Calculated properties

r²SCAN+rVV10 gives amorphous Ge18Sb17Se65 (remark: a learned potential made the glass) a density ρ of 4.614 g/cm3, a Young's modulus of 16.584 GPa, an average coordination number of 2.583, a mean bond length ⟨d⟩ of 2.485 Å and a formation energy of -0.195 eV atom⁻¹.
DFT (r2SCAN) gives X1-neodymium oxyorthosilicate an elastic stiffness C44 of 81.7 GPa, an elastic stiffness C55 of 76.2 GPa, an elastic stiffness C66 of 73.3 GPa, an elastic stiffness C15 of -1.6 GPa, an elastic stiffness C25 of 17.5 GPa and an elastic stiffness C35 of 2.4 GPa.
r²SCAN+SOC predicts that β-stannous sulfide (remark: The undoped crystal's own electrons and holes change the coefficient by 10 μV/K or more up to 10¹⁸ per cm³ at 600 K and up to 10¹⁹ at 900 K, and the second set's often at heavier doping and lower temperature too. Those values hang on the gap, and on giving electrons and holes the same relaxation time. r2SCAN usually makes a gap too narrow. HSE06 gives these bands a gap of 0.55 eV) has a σ/τ at zero doping and T = 300 K of 0.0041 ×10¹⁸ per Ω m s, a σ/τ at zero doping and T = 600 K of 0.22 ×10¹⁸ per Ω m s and a σ/τ at zero doping and T = 900 K of 1.1 ×10¹⁸ per Ω m s.
DFT (r2SCAN) predicts that Y3ScZn2 (Pmc21) has an unscreened plasma frequency of 1.31 eV, an rms Fermi velocity ⟨v_F²⟩^(1/2) of 2.43 ×10⁵ m/s, a ρ0 × λ of 75.1 ×10⁻¹⁶ Ω m², a min. plasma freq. of 1.17 eV, a Drude plasma energy (maximum over directions) of 1.46 eV and an electrical resistivity times electron mean free path (ρ·λ) for transport along the best axis of 59.3 ×10⁻¹⁶ Ω m².
DFT (r2SCAN) predicts that Cu1 F1 Na1 O4 S1 (C2/c) has a calculated energy band gap of 1.63 eV.
r²SCAN+rVV10 predicts that As2 Rb3 Tl3 (Cmcm) has a reflectance at 450 nm of 40 %, a reflectance at 550 nm of 34 %, a reflectance at 633 nm of 35 % and a reflectance at 650 nm of 35 %.
r²SCAN+D4 predicts that C24H12Cl4N4O2S8 (P-1) (at 2 GPa) has a DOS near EF (about ±0.4 eV) of 0.071 states/eV per atom.
r²SCAN+SOC gives electron transport in Ge1 Pt1 S1 (Pca2₁) (remark: The undoped crystal's own electrons and holes change the coefficient by 10 μV/K or more up to 10¹⁸ per cm³ at 900 K, and the second set's often at heavier doping and lower temperature too. Those values hang on the gap, and on giving electrons and holes the same relaxation time. r2SCAN usually makes a gap too narrow. HSE06 gives these bands a gap of 1.39 eV) a Seebeck coefficient S at T = 600 K and doping concentration 1e+18 cm⁻³ of -538 uV/K, a Seebeck coefficient S at T = 600 K and doping concentration 1e+19 cm⁻³ of -344 uV/K, a Seebeck coefficient S at T = 600 K and doping concentration 1e+20 cm⁻³ of -174 uV/K and a Seebeck coefficient S at T = 600 K and doping concentration 1e+21 cm⁻³ of -80 uV/K.
DFT (r2SCAN) gives lithium scandium oxide (I4₁/amd) (remark: without LO-TO splitting) an ω_max(Γ) of 524 cm^-1.
hybrid DFT (HSE06) gives Bi1 Cs2 Sb1 (P2₁2₁2₁) a calculated energy band gap of 0.86 eV.
DFT (PBEsol) gives As4 Ca3 Zn2 (C2/m) an average volume per atom of 21.5 Å3/atom.
r²SCAN+rVV10 gives Ce1 Cs2 Se6 U2 (C2/m) an energy above the convex hull of 5 meV per atom, a cohesive energy of 4.86 eV atom⁻¹, a density ρ of 5.59 g/cm3 and a ΔEf with SOC of -1.751 eV atom⁻¹.
DFT (r2SCAN) gives Zr3IrAu2Al3 (P-62m) a reflectance at 450 nm of 49 %, a reflectance at 550 nm of 51 %, a reflectance at 633 nm of 49 % and a reflectance at 650 nm of 49 %.
DFT (r2SCAN) predicts that Ga1 Zn2 Zr3 (Cmmm) has an unscreened plasma frequency of 3.36 eV, an rms Fermi velocity ⟨v_F²⟩^(1/2) of 3.57 ×10⁵ m/s, a ρ0 × λ of 17.4 ×10⁻¹⁶ Ω m², a min. plasma freq. of 2.97 eV, a Drude plasma energy (maximum over directions) of 3.71 eV and an electrical resistivity times electron mean free path (ρ·λ) for transport along the best axis of 14.1 ×10⁻¹⁶ Ω m².
r²SCAN+DMFT at 600 K with a fixed double counting predicts that H2 Mn8 Ti7 Zn1 (Cmmm) (double counting: fixed, bands: r2scan, kelvin: 600) has a minimum of the magnetic-ion character at the VBM and at the CBM (DMFT, 0 if gapless or if the gap is set by a wide band) of 0.00 %.
SevenNet-l3i5 (machine-learned potential) predicts that H1 In1 Sn1 Sr1 (P3m1) has a C44 of 13.88 GPa, a νH of 0.344, a polycrystalline longitudinal sound velocity of 2.989 km/s, a S-wave velocity of the polycrystalline material of 1.457 km/s and a Debye temperature (elastic) of 165.1 K.
HSE06+SOC gives holes in ordered Sc₀.₁₂₅Al₀.₈₇₅N (Cm) a Seebeck coefficient S at T = 300 K and doping concentration 1e+18 cm⁻³ of 653 uV/K, a Seebeck coefficient S at T = 300 K and doping concentration 1e+19 cm⁻³ of 455 uV/K, a Seebeck coefficient S at T = 300 K and doping concentration 1e+20 cm⁻³ of 262 uV/K and a Seebeck coefficient S at T = 300 K and doping concentration 1e+21 cm⁻³ of 104 uV/K.
DFT (r2SCAN) predicts that Au3 In2 Pt1 (C2/m) has an electron occupation of the 5d subshell per platinum atom of 9.1, a normalized first moment of the occupied Pt 5d projected density of states about EF of -3.29 eV, an electron occupation of the 5d subshell per gold atom of 9.7, a normalized first moment of the occupied Au 5d projected density of states about EF of -4.49 eV, an electron occupation of the 5s subshell per indium atom of 1.2 and a normalized first moment of the occupied In 5s projected density of states about EF of -5.90 eV.
HSE06+SOC gives Bi2 Cu2 O2 S1 Te1 (P4mm) a S (undoped, 300 K) of 39 uV/K, a S (undoped, 600 K) of 31 uV/K and a S (undoped, 900 K) of 17 uV/K.
HSE06+SOC predicts that Au1 Ge1 P1 (C2) has an undoped σ/τ along the least conducting axis at 300 K of 1e-05 ×10¹⁸ per Ω m s, an undoped σ/τ along the least conducting axis at 600 K of 0.011 ×10¹⁸ per Ω m s and an undoped σ/τ along the least conducting axis at 900 K of 0.18 ×10¹⁸ per Ω m s.
hybrid DFT (HSE06) predicts that C2 Mg1 Mn1 O6 (R-3) ((10-10) plane strained biaxially by -1.5%, remaining dimensions unchanged) has a lowest zone-center optical phonon frequency (negative if imaginary) of 177.3 cm^-1.
DFT (r2SCAN) predicts that MgAgBr3 (R-3) has a lowest zone-center optical phonon frequency (negative if imaginary) of 17.32 cm^-1, a direction-averaged optical dielectric constant of 3.613, an orientationally averaged refractive index in the long-wavelength limit of 1.901 and a double refraction (ne − no) of -0.146.
DFT (PBEsol) gives Ca1 O5 Pb4 (I4/m) an average volume per atom of 18.0 Å3/atom.
r²SCAN+rVV10 gives (NH4)2S2O8 (P21/c) a Vzz(N) of 0.30 ×10²¹ V/m², a ηQ(N) of 0.67, a modulus of the nitrogen nuclear quadrupole coupling e²Qq/h of 0.147 MHz, a highest nuclear quadrupole resonance frequency of nitrogen of 0.135 MHz, a Vzz(S) of 7.59 ×10²¹ V/m² and a ηQ(S) of 0.17.